First-principles data

When Pd2Cu3 (space group C2/m) is calculated with DFT (r2SCAN), the unit cell volume (Z = 2) is 129.5 Å³.
When ScCoSn2 (space group Cmcm) is calculated with DFT (r2SCAN), the unit cell volume (Z = 4) is 303.8 Å³.
When Hf3SnO8 (space group P-43m) is calculated with PET-OMat-S (machine-learned potential), the cell volume is 134.8 Å³ and the number of atoms in the cell is 12.
When Lu5YN4 (space group P-3m1) is calculated with DFT (r2SCAN), the conventional cell volume (10 atoms) is 166.8 Å³.
We ran DFT (r2SCAN) on Rh5Zn6 (space group Immm) and found that its cell volume (Z = 2) is 310.0 Å³.
When Ca4Pd4LiZn (space group C2/m) is calculated with hybrid DFT (HSE06), the cell volume V (Z = 2) is 437.8 Å³.
We ran r2SCAN+rVV10 on Ca10(AsO4)6(O2) (space group P1) and found that its unit cell volume is 559.9 Å³ and its number of atoms in the cell is 42.
When Ca2SnGeTe4 (space group R3m) is calculated with r2SCAN+rVV10, the cell volume V (hexagonal axes) is 736.3 Å³ and the number of formula units Z is 3.
When Ta3Ru (space group Pm-3n) is calculated with DFT (r2SCAN), the volume of the conventional unit cell is 135.8 Å³ and the number of formula units Z is 2.
When TlCoF5 (space group C2/c) is calculated with r2SCAN+U, the cell volume is 404.3 Å³, the number of formula units Z is 4 and the volume per atom is 14.44 Å³.
When Ru2PtAgAl6 (space group Amm2) is calculated with r2SCAN+rVV10, the unit cell volume is 283.8 Å³ and the number of formula units Z is 2.
When Au5Ag6Al3 (space group P3m1) is calculated with SevenNet-0 (machine-learned potential), the cell volume (Z = 1) is 247.8 Å³.
We ran DFT-LDA on RbLi2ScP2 (space group P-3m1) and found that its unit cell volume is 117.2 Å³ and its number of formula units Z is 1.
When NbIr (space group Pmma) is calculated with DFT-LDA, the cell volume (4 atoms) is 61.10 Å³.
When tungsten oxide tetrafluoride (WOF4) (space group P-1) is calculated with r2SCAN+D4, the volume of the unit cell is 170.5 Å³ and the number of atoms in the cell is 12.
When CdHgTe2 (space group P3m1) is calculated with PET-OMAD-S (machine-learned potential), the unit cell volume is 137.7 Å³, the number of formula units Z is 1 and the volume per atom is 34.44 Å³.